Computed values

Task: estimate the r2SCAN result for ZrMoN2 [P-6m2].
Answer: unit cell volume 43.80 Å³ and number of atoms in the cell 4

Task: estimate the r2SCAN result for Pb2Ge8Se3STe6 [Cm].
Answer: unit cell volume 1097 Å³ and number of formula units Z 2

Q: What does LDA give for Bi2OSe2 [Cmc2_1]?
A: The volume of the unit cell (Z = 4) is 470.8 Å³.

Task: estimate the HISS result for SrCa3Ag8Al8 [I4mm].
Answer: unit cell volume (40 atoms) 853.9 Å³ and volume per atom 21.35 Å³

Task: estimate the revTPSS result for WC-type MoN [P-6m2].
Answer: unit cell volume 20.24 Å³ and number of atoms in the cell 2

Task: estimate the r2SCAN result for Li3LaP2 [P-3m1].
Answer: unit-cell volume (6 atoms) 107.3 Å³ and volume per atom 17.89 Å³

Task: estimate the MACE-MPA-0+D3(BJ) (machine-learned potential) result for BiSb5Te9 [Cm].
Answer: unit cell volume (Z = 2) 959.2 Å³ and volume per atom 31.97 Å³

Task: estimate the PBEsol result for TiTa7 [R-3m].
Answer: unit cell volume (hexagonal axes, 48 atoms) 841.4 Å³

Task: estimate the PBEsol result for cubic K3Bi [Fm-3m].
Answer: unit cell volume (16 atoms) 625.1 Å³ and volume per atom 39.07 Å³

Q: What does r2SCAN give for CdInS2Cl [P2/m]?
A: The volume of the conventional unit cell is 121.3 Å³, the number of atoms in the cell is 5 and the volume per atom is 24.27 Å³.

Task: estimate the SevenNet-l3i5 (machine-learned potential) result for NbAlW2Ru4Co8 [I4mm].
Answer: volume of the conventional unit cell (Z = 2) 406.2 Å³ and volume per atom 12.69 Å³

Task: estimate the r2SCAN result for LaAl2Ge2 [P-3m1].
Answer: unit cell volume 112.2 Å³ and number of formula units Z 1